{"formula": "BaSr2Ga4", "sg": "Immm", "xc": "DFT-r2SCAN", "net moment [μB/formula unit]": 0.00}
{"formula": "cubic CaAg₃Pd₄O₁₂", "sg": "No. 204", "xc": "DFT-r2SCAN", "total spin moment [μB/formula unit]": 0.00}
{"formula": "Ga2Sn2O5", "sg": "Pbcn", "xc": "DFT-r2SCAN", "total magnetic moment per formula unit [μB]": 0.00}
{"formula": "Ba2CeTaO6", "sg": "C2/m", "xc": "r2SCAN+U", "remark": "the magnetic order is undecided", "total spin moment per formula unit [μB]": 1.0}
{"formula": "cubic Mn₃CoN", "sg": "No. 221", "xc": "DFT-r2SCAN", "net magnetic moment [μB/formula unit]": 12.28}
{"formula": "GdSc(BO3)2", "sg": "R-3", "xc": "DFT-r2SCAN", "net moment [μB/formula unit]": 7.0}
{"formula": "tetragonal LiLaSb", "sg": "No. 139", "xc": "DFT-r2SCAN", "magnetic moment [μB per formula unit]": 0.77}
{"formula": "rhombohedral BaRh₂Cu", "sg": "No. 160", "xc": "DFT-r2SCAN", "remark": "the magnetic order is undecided", "total magnetization [μB per formula unit]": 0.00}